Formula, Symmetry, Theory, Result
La8AsSe4S3, R-3m, r2SCAN+rVV10, principal EFG component V_zz at the As site 0.33 ×10²¹ V/m²; As quadrupolar asymmetry parameter η_Q 0.00; magnitude of the As quadrupole coupling constant 2.45 MHz; frequency of the uppermost As NQR line 1.23 MHz; principal EFG component V_zz at the S site -0.35 ×10²¹ V/m²; S quadrupolar asymmetry parameter η_Q 0.82
HoCo6Ge6, P6/mmm, r2SCAN, principal EFG component V_zz at the Co site -1.96 ×10²¹ V/m²; Co quadrupolar asymmetry parameter η_Q 0.29; magnitude of the Co quadrupole coupling constant 19.9 MHz; frequency of the uppermost Co NQR line 4.23 MHz
ErNiSn, Pnma, r2SCAN, principal EFG component V_zz at the Ni site 2.11 ×10²¹ V/m²; Ni quadrupolar asymmetry parameter η_Q 0.89; magnitude of the Ni quadrupole coupling constant 8.26 MHz; frequency of the uppermost Ni NQR line 4.64 MHz; principal EFG component V_zz at the Sn site 10.6 ×10²¹ V/m²; Sn quadrupolar asymmetry parameter η_Q 0.08
Zr4C3N, Pm-3m, r2SCAN, principal EFG component V_zz at the C site -0.23 ×10²¹ V/m²; C quadrupolar asymmetry parameter η_Q 0.00; principal EFG component V_zz at the N site 0.00 ×10²¹ V/m²
RhIrP6, C2/m, r2SCAN, principal EFG component V_zz at the Rh site -3.43 ×10²¹ V/m²; Rh quadrupolar asymmetry parameter η_Q 0.13
NaTlGa2Cl8, R-3, r2SCAN+rVV10, principal EFG component V_zz at the Ga site -0.36 ×10²¹ V/m²; Ga quadrupolar asymmetry parameter η_Q 0.00; magnitude of the Ga quadrupole coupling constant 1.50 MHz; frequency of the uppermost Ga NQR line 0.749 MHz
YCo2Ga, Pmma, r2SCAN, principal EFG component V_zz at the Y site 4.49 ×10²¹ V/m²; Y quadrupolar asymmetry parameter η_Q 0.58; principal EFG component V_zz at the Ga site 5.00 ×10²¹ V/m²; Ga quadrupolar asymmetry parameter η_Q 0.49; magnitude of the Ga quadrupole coupling constant 20.7 MHz; frequency of the uppermost Ga NQR line 10.7 MHz
CsNa2CrO4, I-42m, r2SCAN+U, principal EFG component V_zz at the O site 3.83 ×10²¹ V/m²; O quadrupolar asymmetry parameter η_Q 0.98; magnitude of the O quadrupole coupling constant 2.37 MHz; frequency of the uppermost O NQR line 0.630 MHz
Ba2IrGa6, P-3m1, r2SCAN, principal EFG component V_zz at the Ba site -0.14 ×10²¹ V/m²; Ba quadrupolar asymmetry parameter η_Q 0.00; magnitude of the Ba quadrupole coupling constant 0.792 MHz; frequency of the uppermost Ba NQR line 0.396 MHz; principal EFG component V_zz at the Ga site -10.6 ×10²¹ V/m²; Ga quadrupolar asymmetry parameter η_Q 0.13
Sc3Ga, Immm, r2SCAN, principal EFG component V_zz at the Ga site 1.19 ×10²¹ V/m²; Ga quadrupolar asymmetry parameter η_Q 0.40; magnitude of the Ga quadrupole coupling constant 4.92 MHz; frequency of the uppermost Ga NQR line 2.52 MHz
WPd8, I4/mmm, r2SCAN, principal EFG component V_zz at the W site -3.02 ×10²¹ V/m²; W quadrupolar asymmetry parameter η_Q 0.00
TiAl3-type VPt3, -, r2SCAN, principal EFG component V_zz at the V site 0.28 ×10²¹ V/m²; V quadrupolar asymmetry parameter η_Q 0.55; magnitude of the V quadrupole coupling constant 0.350 MHz; frequency of the uppermost V NQR line 0.073 MHz